DFT results

[r2SCAN] Ba3Pd2Ge4 (No. 12): distance between the nearest palladium and germanium atoms = 2.48 angstrom, distance between the nearest barium and germanium atoms = 3.43 angstrom, distance between the nearest barium and palladium atoms = 3.48 angstrom
[r2SCAN] NaV(NH3)O3 (No. 173): distance between the nearest nitrogen and hydrogen atoms = 1.03 angstrom, distance between the nearest vanadium and oxygen atoms = 1.67 angstrom, distance between the nearest sodium and oxygen atoms = 2.42 angstrom
[r2SCAN] BaAgZnAs2 (No. 119): distance between the nearest silver and arsenic atoms = 2.63 angstrom, distance between the nearest zinc and arsenic atoms = 2.63 angstrom, distance between the nearest barium and arsenic atoms = 3.45 angstrom
[r2SCAN] Nb2CuIn (No. 123): distance between the nearest copper and indium atoms = 2.77 angstrom, nearest-neighbour spacing d(Nb–Nb) = 2.77 angstrom